{"compound": "tetragonal Np2Se5", "space_group": "P42/nmc", "method": "r²SCAN", "density [g/cm³]": 8.77, "energy above competing phases [meV/atom]": 1, "cohesive energy [eV/atom]": 4.49, "states at Fermi level [per eV per atom]": 0.67}
{"compound": "hexagonal LuScIr6B4", "space_group": "P6/mmm", "method": "r²SCAN", "density [g/cm³]": 15.09, "cohesive energy [eV/atom]": 7.02, "states at Fermi level [per eV per atom]": 0.16}
{"compound": "orthorhombic Cs3Ta2Te6", "space_group": "C222", "method": "r²SCAN", "density [g/cm³]": 5.25, "cohesive energy [eV/atom]": 3.73, "states at Fermi level [per eV per atom]": 0.133}
{"compound": "LaIrB", "space_group": "P213", "method": "GGA-PBE", "density [g/cm³]": 10.44, "energy above competing phases [meV/atom]": 147, "cohesive energy [eV/atom]": 6.48, "states at Fermi level [per eV per atom]": 0.93}
{"compound": "Ac2MnPtO6", "space_group": "Fm-3m", "method": "r2SCAN+U", "density [g/cm³]": 10.04}
{"compound": "1T-NbTe2", "system": "spin polarization neglected", "experiment": "NbTe2 (C2/m): density 7.62 g/cm³", "method": "r2SCAN+rVV10", "density [g/cm³]": 7.10, "cohesive energy [eV/atom]": 4.44, "states at Fermi level [per eV per atom]": 0.655}
{"compound": "monoclinic TiTeI", "space_group": "P21/m", "method": "r2SCAN+rVV10", "density [g/cm³]": 5.57, "states at Fermi level [per eV per atom]": 0.214}
{"compound": "trigonal Th2N2S", "space_group": "P-3m1", "experiment": "density 9.04 g/cm³ (Ce2O2S type, X-ray density, X-ray diffraction)", "method": "r²SCAN", "density [g/cm³]": 8.96, "energy above competing phases [meV/atom]": -294, "cohesive energy [eV/atom]": 7.16}
{"compound": "La2GeMoO8", "space_group": "I-4", "method": "r²SCAN", "density [g/cm³]": 5.82, "energy above competing phases [meV/atom]": -17, "cohesive energy [eV/atom]": 6.21}
{"compound": "tetragonal CsMnAs", "space_group": "P4/nmm", "method": "r²SCAN", "density [g/cm³]": 4.94, "cohesive energy [eV/atom]": 2.92}
{"compound": "monoclinic La2NiNpO6", "space_group": "P21/c", "method": "r²SCAN", "density [g/cm³]": 7.88, "energy above competing phases [meV/atom]": 135, "cohesive energy [eV/atom]": 6.49}
{"compound": "zinc-blende ZnSe", "space_group": "F-43m", "system": "-0.75% biaxial strain in the (001) plane", "experiment": "unstrained ZnSe (F-43m): density 5.27 g/cm³ (300 K)", "method": "GGA-PBEsol", "density [g/cm³]": 5.383, "mean distance to the nearest neighbour [Å]": 2.436, "shortest distance from Se to its first shell of neighbours [Å]": 2.436, "longest distance from Se to its first shell of neighbours [Å]": 2.436, "strain normal to the (001) plane [%]": 0.891}